Simulation summary

Formula & Space group & Functional & Result \\
\hline
La2TiPt3Ga4 & P-4m2, tetragonal & r2SCAN & La 5d partial density of states at the Fermi level per eV per La atom 0.60; La 4f partial density of states at the Fermi level per eV per La atom 0.11; Ti 3d partial density of states at the Fermi level per eV per Ti atom 1.38; Pt 5d partial density of states at the Fermi level per eV per Pt atom 0.32; Ga 4s partial density of states at the Fermi level per eV per Ga atom 0.054; Ga 4p partial density of states at the Fermi level per eV per Ga atom 0.45 \\
UCuGa & P6_3/mmc, hexagonal & r2SCAN & U 6d partial density of states at the Fermi level per eV per U atom 0.40; U 5f partial density of states at the Fermi level per eV per U atom 1.62; Cu 3d partial density of states at the Fermi level per eV per Cu atom 0.13; Ga 4s partial density of states at the Fermi level per eV per Ga atom 0.015; Ga 4p partial density of states at the Fermi level per eV per Ga atom 0.18 \\
La4ZnSn8 & Pmm2, orthorhombic & r2SCAN & La 5d partial density of states at the Fermi level per eV per La atom 0.39; La 4f partial density of states at the Fermi level per eV per La atom 0.059; Zn 3d partial density of states at the Fermi level per eV per Zn atom 0.008; Sn 5s partial density of states at the Fermi level per eV per Sn atom 0.025; Sn 5p partial density of states at the Fermi level per eV per Sn atom 0.25 \\
CaC18 & P-62m, hexagonal & r2SCAN+rVV10 & Ca 3d partial density of states at the Fermi level per eV per Ca atom 0.58; C 2p partial density of states at the Fermi level per eV per C atom 0.090 \\
La2Mn2Si2C & C2/m, monoclinic & r2SCAN & La 5d partial density of states at the Fermi level per eV per La atom 0.49; La 4f partial density of states at the Fermi level per eV per La atom 0.065; Mn 3d partial density of states at the Fermi level per eV per Mn atom 0.76; Si 3p partial density of states at the Fermi level per eV per Si atom 0.12; C 2p partial density of states at the Fermi level per eV per C atom 0.19 \\
La4PtPS2 & P2/m, monoclinic & r2SCAN+rVV10 & La 5d partial density of states at the Fermi level per eV per La atom 1.01; La 4f partial density of states at the Fermi level per eV per La atom 0.084; Pt 5d partial density of states at the Fermi level per eV per Pt atom 0.14; P 3p partial density of states at the Fermi level per eV per P atom 0.084; S 3p partial density of states at the Fermi level per eV per S atom 0.044 \\
Ta2Ru5SnB2 & P4/mbm, tetragonal & r2SCAN & Ta 5d partial density of states at the Fermi level per eV per Ta atom 0.52; Ru 4d partial density of states at the Fermi level per eV per Ru atom 0.28; Sn 5s partial density of states at the Fermi level per eV per Sn atom 0.008; Sn 5p partial density of states at the Fermi level per eV per Sn atom 0.056; B 2p partial density of states at the Fermi level per eV per B atom 0.079 \\
Sr2MgCu4Ga3 & P-4m2 & r2SCAN & Sr 4d partial density of states at the Fermi level per eV per Sr atom 0.64; Cu 3d partial density of states at the Fermi level per eV per Cu atom 0.13; Ga 4s partial density of states at the Fermi level per eV per Ga atom 0.054; Ga 4p partial density of states at the Fermi level per eV per Ga atom 0.84 \\
MgSn & Pmmn, orthorhombic & r2SCAN & Sn 5s partial density of states at the Fermi level per eV per Sn atom 0.070; Sn 5p partial density of states at the Fermi level per eV per Sn atom 0.41 \\
Sc4Pd2Cu3 & C2/m, monoclinic & r2SCAN & Sc 3d partial density of states at the Fermi level per eV per Sc atom 0.70; Pd 4d partial density of states at the Fermi level per eV per Pd atom 0.16; Cu 3d partial density of states at the Fermi level per eV per Cu atom 0.083 \\
Sr2MgAu3Sb4 & P-4m2 & r2SCAN+rVV10 & Sr 4d partial density of states at the Fermi level per eV per Sr atom 0.10; Au 5d partial density of states at the Fermi level per eV per Au atom 0.042; Sb 5s partial density of states at the Fermi level per eV per Sb atom 0.027; Sb 5p partial density of states at the Fermi level per eV per Sb atom 0.17 \\
Y2Cu4GaGe3 & P-4m2, tetragonal & r2SCAN & Y 4d partial density of states at the Fermi level per eV per Y atom 0.49; Cu 3d partial density of states at the Fermi level per eV per Cu atom 0.12; Ga 4s partial density of states at the Fermi level per eV per Ga atom 0.072; Ga 4p partial density of states at the Fermi level per eV per Ga atom 0.26; Ge 4s partial density of states at the Fermi level per eV per Ge atom 0.033; Ge 4p partial density of states at the Fermi level per eV per Ge atom 0.33 \\
Ti2Rh3 & I4/mmm & r2SCAN & Ti 3d partial density of states at the Fermi level per eV per Ti atom 0.66; Rh 4d partial density of states at the Fermi level per eV per Rh atom 0.61 \\
Mg2Pd2Pt4P & I4/mmm, tetragonal & r2SCAN & Pd 4d partial density of states at the Fermi level per eV per Pd atom 0.30; Pt 5d partial density of states at the Fermi level per eV per Pt atom 0.39; P 3p partial density of states at the Fermi level per eV per P atom 0.42 \\
Sr2Ag4InAl3 & P-4m2, tetragonal & r2SCAN & Sr 4d partial density of states at the Fermi level per eV per Sr atom 0.58; Ag 4d partial density of states at the Fermi level per eV per Ag atom 0.064; In 5s partial density of states at the Fermi level per eV per In atom 0.045; In 5p partial density of states at the Fermi level per eV per In atom 0.52; Al 3p partial density of states at the Fermi level per eV per Al atom 0.66 \\
Y2ZnSi2 & P4/mbm, tetragonal & r2SCAN & Y 4d partial density of states at the Fermi level per eV per Y atom 0.43; Zn 3d partial density of states at the Fermi level per eV per Zn atom 0.012; Si 3p partial density of states at the Fermi level per eV per Si atom 0.16 \\